Q: What does r2SCAN+U give for Er7Mn8O24 in Pm, no. 6 (remark: 4f moments left out)?
A: The magnetization M is 0.74 μB/atom.

Q: What does r²SCAN give for TiRhAu2 in P4/nmm, no. 129?
A: The N(EF) including spin-orbit coupling is 0.61 per eV per atom.

Q: What does PET-OMAD-S (machine-learned potential) give for CsIrS2 in P6_3/mmc, no. 194?
A: The mean atomic volume is 21.5 Å3/atom.

Q: What does r²SCAN give for La3PdZn in C2/m, no. 12?
A: The real part of the relative permittivity at 633 nm is -7.8 and the dielectric loss factor ε″ at 633 nm wavelength is 23.

Task: estimate the PET-OMat-S (machine-learned potential) result for neutral antisite Co on the Y sublattice (Co_Y) in YMnCo4 in F-43m, no. 216 (24-atom supercell, referenced to the pure elements).
Answer: defect formation energy 1.37 eV

Task: estimate the r²SCAN result for MgCuAu6 in P4/mmm, no. 123.
Answer: principal component of the electric field gradient at the magnesium site -0.07 ×10²¹ V/m², asymmetry parameter of the electric field gradient at Mg 0.00, magnitude of the Mg quadrupole coupling constant 0.350 MHz and Mg NQR frequency ν_NQR (highest line) 0.105 MHz

Task: estimate the HSE result for SbH in C2/m, no. 12.
Answer: calculated Eg 1.75 eV

Task: estimate the r2SCAN+rVV10 result for MoOBr2 in C2/m (+1.2% biaxial strain in the (100) plane).
Answer: electronic DOS in a window of about ±0.2 eV centered on the Fermi energy 0.397 states/eV per atom, strain energy Es 5.228 meV atom⁻¹ and mean in-plane stress σ∥ (positive = tensile) 3.181 GPa

Task: estimate the GGA-PBEsol result for SrS3 in P-421m.
Answer: calculated Eg 1.38 eV

Task: estimate the r²SCAN result for Mn3FeGe2 in Ibam.
Answer: crystal density 6.94 g/cm³, formation energy with respect to competing phases 7 meV atom⁻¹, atomization energy per atom 3.85 eV atom⁻¹ and density of states at the Fermi energy 0.71 per eV per atom

Q: What does r2SCAN+rVV10 give for the PtTe2(0001) [P-3m1]/UO2F2(0001) [R-3m] interface?
A: The shortest distance across the interface is 3.25 Å and the interface dipole potential step ΔV is -1.98 eV.

Q: What does MN15 give for Ta2O5 in Pmmn, no. 59 (uniaxial strain ∥ [010]: -1.5%)?
A: The calculated Eg is 5.64 eV.
As measured, unstrained Ta2O5 (phase not stated) has a band gap of 4.0 eV (approximate).

Task: estimate the r²SCAN result for La2Au2Ga in P4/mbm, no. 127.
Answer: reflectance at 450 nm 43 %, reflectance at 550 nm 56 %, reflectance at 633 nm 61 % and reflectance at 650 nm 61 %

Task: estimate the r²SCAN result for TiNb3Ge2C2 in P3m1, no. 156.
Answer: formation enthalpy -0.66 eV atom⁻¹

Q: What does r²SCAN give for a random alloy of Ta1.25V3.75Ge3 in I4/mcm?
A: The enthalpy of mixing is 22.4 meV atom⁻¹, the regular-solution coefficient of the mixing energy is 0.191 eV per shared site, the net spin moment ms is 0.00 μB/atom, the crystal density is 9.04 g/cm³ and the relative volume of mixing ΔV_mix/V_Vegard is 0.7 %.

Q: What does r²SCAN give for Mg8Ir2Ga in C2/m, no. 12?
A: The elastic constant C46 is 5.5 GPa.